DFT (r2SCAN) gives C4MgO12Zn3 (R-3) (at 300 K) a median free path of the heat carriers of 20 nm, a median phonon group velocity (heat-carrying modes) of 3.4 km s⁻¹ and a median lifetime of heat-carrying phonons of 4.7 ps. r²SCAN+U gives NiSnTeO6 (P-31c) (at 300 K) a median free path of the heat carriers of 130 nm, a median phonon group velocity (heat-carrying modes) of 3.7 km s⁻¹ and a median lifetime of heat-carrying phonons of 28 ps. r²SCAN+U gives Cr2O5V (I4_1/amd) (at 300 K) a median free path of the heat carriers of 36 nm, a median phonon group velocity (heat-carrying modes) of 3.9 km s⁻¹ and a median lifetime of heat-carrying phonons of 8.6 ps. r²SCAN+rVV10 gives GaP3Sr3 (Cmce) (at 600 K) a median free path of the heat carriers of 26 nm, a median phonon group velocity (heat-carrying modes) of 2.5 km s⁻¹ and a median lifetime of heat-carrying phonons of 8.7 ps. DFT (r2SCAN) gives Ca2ScTaO6 (P21/m) (at 600 K) a median free path of the heat carriers of 8.6 nm, a median phonon group velocity (heat-carrying modes) of 3.2 km s⁻¹ and a median lifetime of heat-carrying phonons of 2.7 ps. DFT (r2SCAN) predicts that orthorhombic dicalcium stannide (at 600 K) has a median free path of the heat carriers of 6.4 nm, a median phonon group velocity (heat-carrying modes) of 2.0 km s⁻¹ and a median lifetime of heat-carrying phonons of 2.9 ps. DFT (r2SCAN) gives SnB4O7 (Pmn21) (at 300 K) a median free path of the heat carriers of 7.1 nm, a median phonon group velocity (heat-carrying modes) of 2.9 km s⁻¹ and a median lifetime of heat-carrying phonons of 2.6 ps. r²SCAN+U gives BiNiO3 (bismuth nickelate) (R3) (at 300 K) a median free path of the heat carriers of 73 nm, a median phonon group velocity (heat-carrying modes) of 2.4 km s⁻¹ and a median lifetime of heat-carrying phonons of 23 ps.